Calculations on cubic perovskite BaO3Ti with PET-OMat-S (machine-learned potential) yield a unit cell volume of 65.62 Å³ and a number of formula units Z of 1.
Calculations on Bi3F4S4Sb (space group Pm) with rVV10 yield a unit cell volume of 233.6 Å³, a number of atoms in the cell of 12 and a volume per atom of 19.47 Å³.
With PET-MAD-S 1.6 (machine-learned potential), we obtain for LiSbTe2 (space group P-3m1) a unit cell volume of 113.4 Å³, a number of atoms in the cell of 4 and a volume per atom of 28.36 Å³.
With DFT-PBEsol, we obtain for Au3Li4 (space group Immm) a unit cell volume of 204.8 Å³ and a number of formula units Z of 2.
Calculations on AuPtY2 (space group Pmc21) with DFT-r2SCAN yield a unit cell volume (8 atoms) of 183.4 Å³.
Calculations on AsGa3InP3 (space group Amm2) with PBEsol+D3 yield a unit cell volume of 351.4 Å³, a number of atoms in the cell of 16 and a volume per atom of 21.96 Å³.
Calculations on ordered Ta0.25Nb0.75N (space group P-6m2) with DFT-PBEsol yield a unit cell volume of 83.48 Å³, a number of atoms in the cell of 8 and a volume per atom of 10.43 Å³.
Calculations on CsInCdBr6 (space group P312) with MACE-MPA-0 (machine-learned potential) yield a unit cell volume of 376.3 Å³ and a number of atoms in the cell of 9.
Calculations on MoPtTe4 (space group P-3m1) with optB88-vdW yield a unit cell volume (Z = 1) of 166.0 Å³.
Calculations on BrOSc (space group Pmmn) with rev-vdW-DF2 yield a unit cell volume of 122.0 Å³, a number of atoms in the cell of 6 and a volume per atom of 20.33 Å³.
With DFT-PBE, we obtain for Ta5CoGe2 (space group I4/mcm) a unit cell volume of 521.9 Å³, a number of formula units Z of 4 and a volume per atom of 16.31 Å³.
With DFT-r2SCAN, we obtain for BaCa2Cu2Ga2 (space group R-3m) a unit cell volume (hexagonal axes) of 563.0 Å³ and a number of atoms in the cell of 21.
Calculations on BiCdIn3 (space group P21/m) with DFT-HSE06 yield a unit cell volume (10 atoms) of 272.1 Å³ and a volume per atom of 27.21 Å³.
With r2SCAN+SOC, we obtain for Mo3N6WZr2 (space group P312) a unit cell volume of 128.2 Å³ and a number of formula units Z of 1.
With PBE+D3(BJ), we obtain for NaInI4 (space group P3m1) a unit cell volume (Z = 1) of 207.8 Å³ and a volume per atom of 34.64 Å³.
With DFT-HSE06, we obtain for CsSe2Sm (space group R-3m) a unit cell volume (hexagonal axes, Z = 3) of 420.0 Å³ and a volume per atom of 35.00 Å³.